{"formula": "Zr3CaS6", "sg": "C2/m", "xc": "r²SCAN+rVV10", "bulk modulus [GPa]": 55}
{"formula": "BiHgSrNa", "sg": "P42/mmc", "xc": "AMSET without the carriers' screening of phonons (r²SCAN's bands fitted to HSE06's, with spin-orbit coupling)", "share of polar phonons in the pure crystal's scattering of holes at 300 K [%]": 98}